{"formula": "Ta6Nb", "sg": "R-3", "xc": "PBEsol+DMFT", "coefficient of the T-linear term in the electronic heat capacity [mJ/(mol K²)]": 23.352}